Computed values

Compound & Space group & Case & Theory & Average volume per atom [Å^3/atom] \\
\hline
Li2SrAg2Sb2 & R-3m & - & DFT-r2SCAN & 23.2 \\
Mn₃V(PO₄)₄ & Pm, #6 & - & r2SCAN+U & 11.6 \\
Cd5O4(OH)2 & P-3m1 & - & r2SCAN+rVV10 & 11.8 \\
BaHf₁₅O₃₁ (barium hafnium oxide) & P1, #1 & - & DFT-r2SCAN & 12.0 \\
ScZrRu₂ intermetallic & Fm3̄m, #225 & - & SG4 & 16.4 \\
FrK2As & Fm-3m & - & DFT-PBEsol & 35.7 \\
CaFe₆Ge₆ (calcium iron germanide) & Immm, #71 & - & DFT-r2SCAN & 14.2 \\
CaAg₂CoF₆ (calcium silver cobalt fluoride) & P2₁/c, #14 & - & r2SCAN+U & 13.8 \\
Hg₂Cd₄S₃Se₃ & P3m1, #156 & under 1 GPa & DFT-PBEsol & 26.2 \\
LiCu2Zn2 & Cmcm & - & DFT-r2SCAN & 12.4 \\
Ti₅Ru₃Ga₂ intermetallic & P3m1, #156 & - & PET-OMat-S (machine-learned potential) & 15.8 \\
Ta₄B₃ (tantalum boride) & Cmcm, #63 & - & DFT-r2SCAN & 12.2 \\
Rh₄Si₃P & Pm, #6 & - & DFT-r2SCAN & 13.8 \\
Cs4RuO4 & C2/m & - & DFT-r2SCAN & 24.7 \\
ZrSi2C3 & Imm2 & +3% uniaxial strain along [010] & vdW-DF & 12.8 \\
Ir2PtCu & P4/mmm & - & mBEEF & 13.3 \\
Cr₂SnTeO₈ & Cmmm, #65 & - & DFT-HSE06 & 10.8 \\
LuTaN₂ (lutetium tantalum nitride) & P6₃/mmc, #194 & - & DFT-PBEsol & 11.4 \\
Ca₈In₃ intermetallic & P1̄, #2 & - & DFT-r2SCAN & 33.4 \\
chalcopyrite GaSb₀.₅As₀.₅ & - & - & r2SCAN+rVV10 & 25.3 \\
ordered CdS₀.₂₅Se₀.₇₅ & P4/mmm, #123 & - & PET-OMAD-S (machine-learned potential) & 21.7 \\
WIrCo₂ intermetallic & Cmcm, #63 & +0.8% (010) biaxial strain & PET-OMat-S (machine-learned potential) & 12.8 \\
La₂AlCrS₆ (lanthanum aluminum chromium sulfide) & P2₁/c, #14 & - & DFT-r2SCAN & 20.6 \\
Li₂AcAlSe₃S & Cm, #8 & - & DFT-r2SCAN & 23.3 \\